{"formula": "Sr2YIrO6", "sg": "Fm-3m", "xc": "r2SCAN meta-GGA", "single-crystal elastic constant C11 [GPa]": 321, "single-crystal elastic constant C12 [GPa]": 72.0, "single-crystal elastic constant C44 [GPa]": 36.2}
{"formula": "Ca3Ga2N4", "sg": "C2/c", "xc": "r2SCAN meta-GGA", "single-crystal elastic constant C11 [GPa]": 207, "single-crystal elastic constant C12 [GPa]": 75.7, "single-crystal elastic constant C13 [GPa]": 79.9, "single-crystal elastic constant C22 [GPa]": 223, "single-crystal elastic constant C23 [GPa]": 69.5, "single-crystal elastic constant C33 [GPa]": 182}
{"formula": "YNiPdGe2", "sg": "I-4m2, #119", "xc": "r2SCAN meta-GGA", "single-crystal elastic constant C11 [GPa]": 187, "single-crystal elastic constant C12 [GPa]": 70.7, "single-crystal elastic constant C13 [GPa]": 107, "single-crystal elastic constant C33 [GPa]": 196, "single-crystal elastic constant C44 [GPa]": 52.0, "single-crystal elastic constant C66 [GPa]": 31.3}
{"formula": "Ba5Pt2Sn", "sg": "I4/mcm, #140", "xc": "r2SCAN meta-GGA", "single-crystal elastic constant C11 [GPa]": 42.2, "single-crystal elastic constant C12 [GPa]": 28.8, "single-crystal elastic constant C13 [GPa]": 20.7, "single-crystal elastic constant C33 [GPa]": 34.8, "single-crystal elastic constant C44 [GPa]": 14.9, "single-crystal elastic constant C66 [GPa]": 9.8}
{"formula": "CrTa2Te6", "sg": "P-1, #2", "xc": "r2SCAN+rVV10", "single-crystal elastic constant C45 [GPa]": -2.2, "single-crystal elastic constant C46 [GPa]": -5.2, "single-crystal elastic constant C56 [GPa]": 2.1}
{"formula": "Mg3Zr2Cu4", "sg": "P-3m1", "xc": "r2SCAN meta-GGA", "single-crystal elastic constant C11 [GPa]": 172, "single-crystal elastic constant C12 [GPa]": 60.1, "single-crystal elastic constant C13 [GPa]": 52.8, "single-crystal elastic constant C33 [GPa]": 174, "single-crystal elastic constant C44 [GPa]": 40.6, "single-crystal elastic constant C14 [GPa]": -15.6}
{"formula": "Cu8Ge3", "sg": "C2/m, #12", "xc": "r2SCAN meta-GGA", "single-crystal elastic constant C46 [GPa]": -9.0}
{"formula": "NpH3 (neptunium trihydride)", "sg": "Cmc21, #36", "xc": "r2SCAN meta-GGA", "single-crystal elastic constant C44 [GPa]": 32.4, "single-crystal elastic constant C55 [GPa]": 31.5, "single-crystal elastic constant C66 [GPa]": 60.7}
{"formula": "TiMo2", "sg": "I4/mmm, #139", "xc": "r2SCAN meta-GGA", "single-crystal elastic constant C11 [GPa]": 400, "single-crystal elastic constant C12 [GPa]": 98.3, "single-crystal elastic constant C13 [GPa]": 124, "single-crystal elastic constant C33 [GPa]": 339, "single-crystal elastic constant C44 [GPa]": 66.6, "single-crystal elastic constant C66 [GPa]": 66.9}
{"formula": "K2NiPd2O6", "sg": "C2/m", "xc": "r2SCAN+U", "single-crystal elastic constant C44 [GPa]": 29.8, "single-crystal elastic constant C55 [GPa]": 34.3, "single-crystal elastic constant C66 [GPa]": 70.3, "single-crystal elastic constant C15 [GPa]": -14.5, "single-crystal elastic constant C25 [GPa]": 15.4, "single-crystal elastic constant C35 [GPa]": 0.1}
{"formula": "AgGaSnSe4", "sg": "I-4, #82", "xc": "r2SCAN+rVV10 and r2SCAN", "single-crystal elastic constant C11 [GPa]": 47.5, "single-crystal elastic constant C12 [GPa]": 21.2, "single-crystal elastic constant C13 [GPa]": 32.4, "single-crystal elastic constant C33 [GPa]": 51.5, "single-crystal elastic constant C44 [GPa]": 24.4, "single-crystal elastic constant C66 [GPa]": 19.0}
{"formula": "Cs2NaCrF6", "sg": "R-3m, #166", "xc": "r2SCAN+U", "single-crystal elastic constant C11 [GPa]": 66.9, "single-crystal elastic constant C12 [GPa]": 26.1, "single-crystal elastic constant C13 [GPa]": 24.8, "single-crystal elastic constant C33 [GPa]": 70.7, "single-crystal elastic constant C44 [GPa]": 19.4, "single-crystal elastic constant C14 [GPa]": -2.9}
{"formula": "Ca2MnTaO6", "sg": "P21/m, #11", "xc": "r2SCAN+U", "single-crystal elastic constant C11 [GPa]": 255, "single-crystal elastic constant C12 [GPa]": 101, "single-crystal elastic constant C13 [GPa]": 112, "single-crystal elastic constant C22 [GPa]": 316, "single-crystal elastic constant C23 [GPa]": 99.2, "single-crystal elastic constant C33 [GPa]": 267}
{"formula": "ScMn5Ga7", "sg": "Imm2, #44", "xc": "r2SCAN meta-GGA", "single-crystal elastic constant C44 [GPa]": 39.3, "single-crystal elastic constant C55 [GPa]": 47.1, "single-crystal elastic constant C66 [GPa]": 44.9}
{"formula": "Ca2Pt3Si5", "sg": "Ibam, #72", "xc": "r2SCAN meta-GGA", "single-crystal elastic constant C44 [GPa]": 75.3, "single-crystal elastic constant C55 [GPa]": 35.2, "single-crystal elastic constant C66 [GPa]": 67.3}
{"formula": "Sr2Bi2Se5", "sg": "P-3m1, #164", "xc": "r2SCAN+rVV10", "single-crystal elastic constant C11 [GPa]": 83.0, "single-crystal elastic constant C12 [GPa]": 23.3, "single-crystal elastic constant C13 [GPa]": 23.9, "single-crystal elastic constant C33 [GPa]": 46.0, "single-crystal elastic constant C44 [GPa]": 25.6, "single-crystal elastic constant C14 [GPa]": -11.9}